{"compound": "AlGeO3", "space_group": "P-31m", "method": "G0W0 from r2SCAN", "p-type Fermi surface complexity factor Nv*K* from G0W0": 1.4, "G0W0 hole effective mass along the lightest direction [m₀]": 0.30, "G0W0 hole effective mass along the heaviest direction [m₀]": 1.46, "assured hole complexity factor (G0W0)": 1.4, "assured hole density-of-states effective mass (G0W0) [m₀]": 0.78}
{"compound": "KCaBi", "space_group": "P4/nmm", "method": "G0W0 from r2SCAN", "p-type Fermi surface complexity factor Nv*K* from G0W0": 2.8, "G0W0 hole effective mass along the lightest direction [m₀]": 1.69, "G0W0 hole effective mass along the heaviest direction [m₀]": 6.01, "assured hole complexity factor (G0W0)": 1.5, "assured hole density-of-states effective mass (G0W0) [m₀]": 2.19}